Crystal & Symmetry & Functional & SOC-induced valence-band spin splitting [meV] & k-linear spin-splitting coefficient of the valence band [eV Å] & Spin splitting of the conduction band [meV] & Conduction band spin splitting parameter α$_c$ [eV Å] \\
\hline
C$_6$H$_8$FeN$_4$O$_3$ & P$\bar{1}$ & r2SCAN + SOC & 0.00 & 0.00 & 0.00 & 0.00 \\